{"formula": "SnSF2", "sg": "P4/nmm, tetragonal", "xc": "r2SCAN+rVV10", "formation energy per atom [eV per atom]": -1.82}
{"formula": "zinc silicate-II", "case": "P on the Si site (P_Si), under the most favorable growth conditions for the defect", "xc": "r2SCAN with HSE06 band edges", "formation energy (EF = Eg/2) [eV]": -1.02}
{"formula": "ZrTi6Sb6", "sg": "P6/mmm, hexagonal", "xc": "r2SCAN", "remark": "metallic, and in good metals electrons carry most of the heat", "Pugh ratio (K/G)": 1.49, "vl [km/s]": 5.29, "shear wave velocity [km/s]": 3.15, "average sound velocity [km/s]": 3.48, "characteristic Debye temperature Θ [K]": 382, "theoretical minimum κL [W/m-K]": 0.88}
{"formula": "Sn(PO4)F", "sg": "Pnma", "xc": "r2SCAN", "occupation n_5s per Sn atom": 0.6, "Sn 5s-band center vs. VBM (occupied states) [eV]": -8.23, "occupation n_5p per Sn atom": 0.9, "Sn 5p-band center vs. VBM (occupied states) [eV]": -5.50, "occupation n_3p per P atom": 1.0, "P 3p-band center vs. VBM (occupied states) [eV]": -4.93}
{"formula": "amorphous Si66Al34 oxynitride with 60% N", "xc": "r2SCAN+rVV10", "remark": "a learned potential made the glass", "high-frequency relative permittivity (ε∞)": 3.48, "εs": 8.44}
{"formula": "Ag2MgGeTe4", "sg": "I-4, tetragonal", "xc": "LDA", "remark": "doubtful: the gap is so narrow that the bands may be crossed or inverted", "calculated minimum vertical band gap [eV]": 0.113}
{"formula": "MnRhIr2", "sg": "I4/mmm", "xc": "r2SCAN", "net spin moment [μB/atom]": 0.00}
{"formula": "gibbsite alumina trihydrate", "xc": "r2SCAN+rVV10", "average Bader charge of Al [e]": 2.60, "average Bader charge of O [e]": -1.47, "average Bader charge of H [e]": 0.61}
{"formula": "Ti6TaBi", "sg": "Amm2, orthorhombic", "xc": "r2SCAN", "volume [Å3/atom]": 18.3}
{"formula": "MnGa4", "sg": "Im-3m, cubic", "case": "pressure: 2 GPa", "xc": "rMS-RPBEl", "volume [Å3/atom]": 16.9}
{"formula": "GaAlBi", "sg": "P21/m, monoclinic", "xc": "r2SCAN", "ε2^inter(0.5 eV)": 88, "ε2^inter(0.75 eV)": 76, "ε2^inter(1 eV)": 72, "ε2^inter(1.25 eV)": 61, "ε2^inter(1.5 eV)": 39, "ε2^inter(2 eV)": 24}
{"formula": "RhPt12Zn3", "sg": "P4/mmm", "xc": "r2SCAN", "volume [Å3/atom]": 14.8}
{"formula": "RbY(SeO3)2", "sg": "Pnma, orthorhombic", "xc": "r2SCAN", "energy above hull (E_hull) [meV atom⁻¹]": 0.0, "energy of cohesion [eV per atom]": 4.63, "density [g cm⁻³]": 4.04}
{"formula": "trigonal SiO2 (01-11)/hexagonal CdS (11-20) stack", "xc": "r2SCAN+rVV10", "shortest film–substrate distance [Å]": 2.06}
{"formula": "Sc3Cu3Zn8", "sg": "Immm, orthorhombic", "xc": "r2SCAN", "average Bader volume per Sc atom [Å3]": 11.9, "average Bader volume per Cu atom [Å3]": 14.4, "average Bader volume per Zn atom [Å3]": 17.1}
{"formula": "Cr6Rh5Pt", "sg": "Immm, orthorhombic", "xc": "r2SCAN", "volume [Å3/atom]": 13.7}
{"formula": "Ni7Ge", "sg": "Fm-3m, cubic", "xc": "r2SCAN", "shortest Ni–Ge bond length [Å]": 2.48, "distance between nearest nickel atoms [Å]": 2.48}
{"formula": "CrRh4Ga3", "sg": "R-3m, rhombohedral", "xc": "r2SCAN", "elastic constant C11 [GPa]": 328, "elastic constant C12 [GPa]": 157, "elastic constant C13 [GPa]": 132, "elastic constant C33 [GPa]": 360, "elastic constant C44 [GPa]": 78.9, "elastic constant C14 [GPa]": -19.6}
{"formula": "α-Al2O3", "sg": "R-3c", "case": "Mg on Al's site next to Mg on Al's site", "xc": "HSE06", "remark": "shallow levels aren't counted", "most negative thermodynamically stable charge state [e]": -2}
{"formula": "LaCoNiSi2", "sg": "I-4m2, tetragonal", "xc": "r2SCAN", "net magnetization [T]": 0.22, "degree of spin polarisation at the Fermi energy [%]": 4}
{"formula": "(01-12) VCrGeC surface", "sg": "P-3m1, trigonal", "case": "treated as non-magnetic", "xc": "r2SCAN", "surface energy σ [J/m²]": 1.88}
{"formula": "(10-11) SrCu2Se2 surface", "sg": "P-3m1, trigonal", "case": "9.5 Å thin film", "xc": "TASK", "E_vac − E_CBM [eV]": 1.37}
{"formula": "ScGa4AlAs6", "sg": "P3m1, trigonal", "xc": "PET-OMAD-S (machine-learned potential)", "formation energy per atom [eV per atom]": -0.40}
{"formula": "LiGaSSe", "sg": "I212121, orthorhombic", "xc": "HSE06", "calculated bandgap [eV]": 3.66}